Ta₄LiKTe₃ in Cmcm by DFT-r2SCAN → cell volume V 1781 Å³, number of atoms in the cell 72
SnCdP₂ chalcopyrite by DFT-r2SCAN → cell volume V 408.3 Å³, number of atoms in the cell 16
PtPb4 in P4/nbm by DFT-r2SCAN → cell volume V (10 atoms) 275.7 Å³
GaBiSeO₆ in P312 by optB86b-vdW → cell volume V 110.1 Å³, number of atoms in the cell 9, volume per atom 12.23 Å³
Cu2Te in C2/m by DFT-r2SCAN → cell volume V (12 atoms) 236.9 Å³, volume per atom 19.74 Å³
In2SeS in Cm by MACE-MPA-0+D3(BJ) (machine-learned potential) → cell volume V 686.1 Å³, number of formula units Z 6, volume per atom 28.59 Å³
RuCaBa₂Se₆ in I4/m by MACE-MPA-0 (machine-learned potential) → cell volume V (Z = 2) 567.2 Å³
Hf3Pd2CuAl3 in P-62m by DFT-r2SCAN → cell volume V (9 atoms) 152.2 Å³